First-principles data

Calculations on Zn2SSe in P3m1 with PBE yield a cell volume of 87.52 Å³ and a number of formula units Z of 1.
Calculations on Na2CdSiS2Se2 in Fmm2 with PBEsol yield a unit cell volume (32 atoms) of 823.0 Å³.
Calculations on Na3Ga2Sn2Bi in Cmcm with r²SCAN+rVV10 yield a cell volume V (32 atoms) of 831.7 Å³.
With PBEsol, we obtain for Na2GaF5 in P4/mmm a unit cell volume of 117.1 Å³, a number of formula units Z of 1 and a volume per atom of 14.64 Å³.